formula & system & functional & result \\
\hline
cubic ScPt3(100) on a rhombohedral CsGeI3(11-20) substrate, coincidence cell 2 & - & r²SCAN+rVV10 & smallest cross-interface atomic separation 2.37 angstrom; interfacial dipole -0.312 eV \\
β-germanium nitride & Si atom occupying a N lattice site, site 6h at 0.33 0.3 0.25 & r²SCAN with HSE06 band edges & zero-phonon line energy E_ZPL for capture of a hole by the defect with charge -1 3.23 eV; reorganisation energy λ for hole capture by a centre of charge -1 0.73 eV; avg. phonon energy (h⁺ capture at q = -1) 58 meV; lower bound on the Huang–Rhys factor S for hole capture in charge state -1 12.4; classical barrier ΔEb for non-radiative hole capture in the -1 charge state 2.17 eV; PL peak position for radiative hole capture by the -1 charge state 2.51 eV \\